Calculated properties

Calculations on TiZrSrBaO6 [F-43m] with DFT-PBE yield a unit-cell volume of 546.2 Å³ and a number of formula units Z of 4.
Calculations on NbSc4N5 [I4/m] with DFT-r2SCAN yield a conventional cell volume of 222.6 Å³ and a number of formula units Z of 2.
With DFT-r2SCAN, we obtain for Au2RhMg5 [Pbam] a volume of the conventional unit cell (Z = 2) of 278.6 Å³.
With r2SCAN+rVV10, we obtain for InBiO2 [P6_3/mmc] a volume of the unit cell of 132.7 Å³, a number of formula units Z of 2 and a volume per atom of 16.59 Å³.